Compound, Symmetry, Functional, Result
CsRbLi2Se2, "P4mm, No. 99", AM05, E_f -1.16 eV per atom
Cu2C2N3H2Br2, "C2/c, No. 15", DFT-r2SCAN, elastic constant C44 4.5 GPa; elastic constant C55 11.6 GPa; elastic constant C66 12.6 GPa; elastic constant C15 -1.6 GPa; elastic constant C25 1.0 GPa; elastic constant C35 1.2 GPa
Cs3Nb2AsSe11, "Cc, No. 9", DFT (LDA), calculated bandgap energy 1.05 eV
Ti5Os2, "R-3m, No. 166", DFT-r2SCAN, Re εr at 633 nm wavelength 20; imaginary part of the dielectric constant at a wavelength of 633 nm 21
Ca2In3Si2, C2/m, DFT-r2SCAN, Vzz at the Ca nucleus 0.85 ×10²¹ V/m²; Ca quadrupolar asymmetry parameter ηQ 0.57; Ca quadrupolar coupling constant CQ (absolute value) 0.838 MHz; highest nuclear quadrupole resonance frequency of calcium 0.173 MHz; Vzz at the Si nucleus -1.75 ×10²¹ V/m²; Si quadrupolar asymmetry parameter ηQ 0.83
ZrTiPd2Cu2In2, "P-4m2, No. 115", r2SCAN+SOC, N(E) within ~0.2 eV of EF 0.447 states/eV per atom
C9H13NO6S, "P21, No. 4", r2SCAN+rVV10 shifted to the HSE06 gap, refractive index extrapolated to infinite wavelength 1.67; optical dielectric constant 2.79; refractive index at a wavelength of 589 nm 1.70; birefringence Δn at long wavelengths 0.191; 589 nm birefringence 0.216; Abbe number 32
K2Y2PaSe6, "C2/m, No. 12", DFT-HSE06, calculated minimum direct energy gap 2.11 eV